intermetallic Sc₂MgFe (space group No. 123); r2SCAN with spin–orbit coupling; Sc orbital magnetic moment (spin quantization axis along c): -0.002 Bohr magnetons; Sc orbital moment for magnetization along the a axis: -0.003 Bohr magnetons
Ta3W2Fe (space group P4/mmm); r2SCAN with spin–orbit coupling; Fe orbital magnetic moment (spin quantization axis along c): 0.092 Bohr magnetons; Fe orbital moment for magnetization along the a axis: 0.085 Bohr magnetons
ordered Hf₀.₅Zr₀.₅Fe (space group No. 123); r2SCAN with spin–orbit coupling; Fe orbital magnetic moment (spin quantization axis along c): 0.017 Bohr magnetons
niobium manganese boride Nb₂MnB₂ (space group No. 71); r2SCAN with spin–orbit coupling; orbital magnetic moment of niobium with spins along the b axis: -0.005 Bohr magnetons; Nb orbital magnetic moment (spin quantization axis along c): -0.002 Bohr magnetons
intermetallic HfZrMnCo (space group No. 216); r2SCAN with spin–orbit coupling; Co orbital magnetic moment (spin quantization axis along c): 0.050 Bohr magnetons; Mn orbital moment for magnetization along the a axis: -0.006 Bohr magnetons; Co orbital moment for magnetization along the a axis: 0.047 Bohr magnetons
intermetallic VRh₃Ga₂ (space group No. 123); r2SCAN with spin–orbit coupling; V orbital magnetic moment (spin quantization axis along c): -0.004 Bohr magnetons
nickel platinum nitride Ni₃PtN (space group No. 221); r2SCAN with spin–orbit coupling; Ni orbital moment for magnetization along the a axis: 0.019 Bohr magnetons; Pt orbital moment for magnetization along the a axis: 0.095 Bohr magnetons
NiPd5 (space group Cmmm); r2SCAN with spin–orbit coupling; Ni orbital moment for magnetization along the a axis: 0.093 Bohr magnetons; Ni orbital magnetic moment (spin quantization axis along c): 0.093 Bohr magnetons